Calculated properties

r2SCAN run on Nb7Zr (Im-3m) finished: logarithmic average phonon frequency ω_log in r2SCAN = 10.8 meV, intrinsic London penetration depth calculated with r²SCAN = 41 nm, clean-limit coherence length (r2SCAN) = 11 nm, superconducting gap variation over the Fermi surface (r2SCAN) = 15 %, r2SCAN product λ⟨ω²⟩ of EPC constant and mean square phonon frequency = 361 meV²